Within r2SCAN+rVV10, melt-quenched amorphous C₄₉H₂₄N₁₀Si₁₇ (ρ = 1.893 g/cm³) (remark: a learned potential made the glass; this method failed its lab check; its conductivities tend to be low) is found to have an Allen-Feldman thermal conductivity at 100 K of 0.338 W/m-K, an Allen-Feldman thermal conductivity at 150 K of 0.516 W/m-K, an Allen-Feldman thermal conductivity at 200 K of 0.651 W/m-K, an Allen-Feldman thermal conductivity at 250 K of 0.751 W/m-K, an Allen-Feldman thermal conductivity at 400 K of 0.923 W/m-K and an Allen-Feldman thermal conductivity at 500 K of 0.982 W/m-K.

amorphous Y45Ta24Ti22Sc9 oxide was studied in r2SCAN+rVV10 (remark: a learned potential made the glass; this method failed its lab check; its conductivities tend to be low), where its Allen-Feldman thermal conductivity at 100 K equals 0.433 W/m-K, its Allen-Feldman thermal conductivity at 150 K equals 0.606 W/m-K, its Allen-Feldman thermal conductivity at 200 K equals 0.730 W/m-K, its Allen-Feldman thermal conductivity at 250 K equals 0.818 W/m-K, its Allen-Feldman thermal conductivity at 400 K equals 0.957 W/m-K and its Allen-Feldman thermal conductivity at 500 K equals 1.00 W/m-K.

Within r2SCAN+rVV10, melt-quenched amorphous Ta₂O₅–TiO₂–HfO₂ (43.9 mol% Ta₂O₅, 40.3 mol% TiO₂, 15.8 mol% HfO₂) (remark: a learned potential made the glass; this method failed its lab check; its conductivities tend to be low) is found to have an Allen-Feldman thermal conductivity at 600 K of 0.870 W/m-K.

Within r2SCAN+rVV10, melt-quenched amorphous As₄₈Se₂₆Te₁₈Si₈ (remark: a learned potential made the glass; this method failed its lab check; its conductivities tend to be low) is found to have an Allen-Feldman thermal conductivity at 600 K of 0.133 W/m-K.

Within r2SCAN+rVV10, melt-quenched amorphous Ge₅₀Sb₂₀Te₃₀ (remark: a learned potential made the glass; this method failed its lab check; its conductivities tend to be low) is found to have an Allen-Feldman thermal conductivity at 600 K of 0.179 W/m-K.

Within r2SCAN+rVV10, melt-quenched amorphous Ta₂O₅–Nb₂O₅–ZrO₂–Ga₂O₃ (53.6 mol% Ta₂O₅, 20 mol% Nb₂O₅, 18.2 mol% ZrO₂, 8.2 mol% Ga₂O₃) (remark: a learned potential made the glass; this method failed its lab check; its conductivities tend to be low) is found to have an Allen-Feldman thermal conductivity at 600 K of 0.836 W/m-K.

melt-quenched amorphous Te₇₅In₁₇Se₈ was studied in r2SCAN+rVV10 (remark: a learned potential made the glass; this method failed its lab check; its conductivities tend to be low), where its Allen-Feldman thermal conductivity at 100 K equals 0.128 W/m-K, its Allen-Feldman thermal conductivity at 150 K equals 0.133 W/m-K, its Allen-Feldman thermal conductivity at 200 K equals 0.135 W/m-K, its Allen-Feldman thermal conductivity at 250 K equals 0.136 W/m-K, its Allen-Feldman thermal conductivity at 400 K equals 0.137 W/m-K and its Allen-Feldman thermal conductivity at 500 K equals 0.137 W/m-K.

Within r2SCAN+rVV10, amorphous Sn72Al28 oxide (remark: a learned potential made the glass; this method failed its lab check; its conductivities tend to be low) is found to have an Allen-Feldman thermal conductivity at 600 K of 0.990 W/m-K.